First-principles data

Ba2 Mo1 O8 W1 (I-4), (1,1) superlattice / PBEsol / volume: 16.5 Å³/atom